Crystal & Symmetry & Case & Functional & Remark & Result \\
\hline
monoclinic Cs$_{2}$GeSe$_{4}$ & C2/m & electrons in the conduction band & HSE06+SOC & - & Seebeck coefficient α for a doping density of 1e+18/cm³ at 600 K -641 μV K⁻¹; Seebeck coefficient α for a doping density of 1e+19/cm³ at 600 K -443 μV K⁻¹; Seebeck coefficient α for a doping density of 1e+20/cm³ at 600 K -245 μV K⁻¹; Seebeck coefficient α for a doping density of 1e+21/cm³ at 600 K -55 μV K⁻¹ \\
Ba3SrSi8O8N8 & P1 & holes & r2SCAN+SOC & - & Seebeck coefficient α for a doping density of 1e+18/cm³ at 600 K 693 μV K⁻¹; Seebeck coefficient α for a doping density of 1e+19/cm³ at 600 K 495 μV K⁻¹; Seebeck coefficient α for a doping density of 1e+20/cm³ at 600 K 299 μV K⁻¹; Seebeck coefficient α for a doping density of 1e+21/cm³ at 600 K 129 μV K⁻¹ \\
tetragonal Mg$_{15}$ZnO$_{16}$ & P4/mmm & electrons in the conduction band & HSE06+SOC & - & Seebeck coefficient α for a doping density of 1e+18/cm³ at 600 K -452 μV K⁻¹; Seebeck coefficient α for a doping density of 1e+19/cm³ at 600 K -258 μV K⁻¹; Seebeck coefficient α for a doping density of 1e+20/cm³ at 600 K -96 μV K⁻¹ \\
monoclinic Sc$_{4}$Se$_{5}$S & C2/m & electrons in the conduction band & r2SCAN+SOC & The undoped crystal's own electrons and holes change the coefficient by 10 μV/K or more up to 10²⁰ per cm³ at 300 K, up to 10²⁰ at 600 K and up to 10²⁰ at 900 K, and the second set's often at heavier doping and lower temperature too. Those values hang on the overlap, and on giving electrons and holes the same relaxation time. r2SCAN can close a real gap. HSE06 gives these bands a gap of 0.40 eV & Seebeck coefficient α for a doping density of 1e+18/cm³ at 600 K -26 μV K⁻¹; Seebeck coefficient α for a doping density of 1e+19/cm³ at 600 K -31 μV K⁻¹; Seebeck coefficient α for a doping density of 1e+20/cm³ at 600 K -69 μV K⁻¹; Seebeck coefficient α for a doping density of 1e+21/cm³ at 600 K -25 μV K⁻¹ \\